Computed values

DFT (r2SCAN) run on BeAu contact on AlGaN2(000-1) finished: specific interfacial energy = -0.48 J/m2
DFT (r2SCAN) run on ZrB12 contact on α-Ga2O3(0001) finished: specific interfacial energy = -1.20 J/m2
DFT (r2SCAN) run on HfB2 contact on β-Ga2O3(-201) finished: specific interfacial energy = -0.98 J/m2
DFT (r2SCAN) run on TiN on O-terminated diamond(110) finished: specific interfacial energy = -2.94 J/m2
DFT (r2SCAN) run on ZrAl3 contact on ZnO(000-1) finished: specific interfacial energy = -3.14 J/m2
DFT (r2SCAN) run on Au5Sn contact on 3C-SiC(110) finished: specific interfacial energy = 1.79 J/m2
DFT (r2SCAN) run on Dy contact on SiGe(001) finished: specific interfacial energy = -2.26 J/m2
DFT (r2SCAN) run on ZrOs2 on diamond(111) finished: specific interfacial energy = 3.39 J/m2